Simulation summary

With HSE06, we obtain for strontium nickel oxide (Sr₃NiO₄) (space group Pmmm) a position of the strongest Raman peak (HSE06) of 563 cm^-1, a Raman scattering efficiency of the strongest peak above 50 cm⁻¹ (HSE06) of 88.1 10⁻⁹ per cm and steradian, a HSE06-calculated total Raman efficiency S_tot for shifts above 50 cm⁻¹ without LO lines of 128.7 10⁻⁹ per cm and steradian, an area of the most intense Raman band as a percentage of the total spectral area (HSE06) of 68 % and a highest Γ-point phonon frequency without LO–TO splitting (HSE06) of 584 cm^-1.